{"formula": "cubic ordered Hf0.5Zr0.5Tc", "sg": "Fm-3m", "xc": "r²SCAN+rVV10", "volume of the unit cell (16 atoms) [Å³]": 275.7}
{"formula": "orthorhombic SnO", "sg": "Pmn21", "xc": "SevenNet-0+D3(BJ) (machine-learned potential)", "conventional cell volume (4 atoms) [Å³]": 70.24, "volume per atom [Å³]": 17.56}
{"formula": "rhombohedral Fe3CaO6", "sg": "R3", "xc": "r²SCAN+U", "cell volume V (hexagonal axes, Z = 6) [Å³]": 636.6, "volume per atom [Å³]": 10.61}
{"formula": "CsRuPtGe2", "sg": "I-4m2", "xc": "revTPSS", "volume of the unit cell [Å³]": 246.2, "number of atoms in the cell": 10}
{"formula": "cubic Al8Zn8Pd7V6", "sg": "Fm-3m", "xc": "GGA-PBE", "unit cell volume (Z = 4) [Å³]": 1781}
{"formula": "Co2B2O5", "sg": "C2", "xc": "r²SCAN", "unit cell volume [Å³]": 238.3, "number of atoms in the cell": 18}
{"formula": "trigonal Li2SiF6", "sg": "P321", "xc": "r²SCAN", "unit cell volume [Å³]": 260.1, "number of formula units Z": 3}
{"formula": "hexagonal MgCa3", "sg": "P63/mmc", "xc": "GGA-PBEsol", "unit-cell volume (8 atoms) [Å³]": 280.3}
{"formula": "rhombohedral BiSbSe2Te", "sg": "R-3m", "xc": "HSE06+D3", "volume of the conventional unit cell (hexagonal axes) [Å³]": 893.2, "number of atoms in the cell": 30}
{"formula": "trigonal Cd2EuP2", "sg": "P-3m1", "xc": "GGA-PBEsol", "volume of the unit cell (5 atoms) [Å³]": 109.5}
{"formula": "triclinic C14H4S12", "sg": "P-1", "xc": "CHGNet 0.3.0+D3(BJ) (machine-learned potential)", "remark": "doubtful: it relaxed to a cell whose proportions differ from the given one's by over 8%", "conventional cell volume [Å³]": 473.6, "number of atoms in the cell": 30}
{"formula": "monoclinic Na3HClF", "sg": "C2/m", "xc": "HSE06", "cell volume [Å³]": 403.1, "number of atoms in the cell": 24}
{"formula": "ScInAl2O6", "sg": "P-3m1", "xc": "MACE-MPA-0 (machine-learned potential)", "unit cell volume [Å³]": 109.4, "number of formula units Z": 1}
{"formula": "orthorhombic PbGeS2", "sg": "Amm2", "xc": "rev-vdW-DF2", "volume of the unit cell [Å³]": 182.1, "number of atoms in the cell": 8, "volume per atom [Å³]": 22.77}
{"formula": "tetragonal Pd", "sg": "I4/mmm", "xc": "r²SCAN", "cell volume V (2 atoms) [Å³]": 30.20}
{"formula": "ScRhTe", "sg": "F-43m", "xc": "r²SCAN", "conventional cell volume [Å³]": 246.8, "number of formula units Z": 4}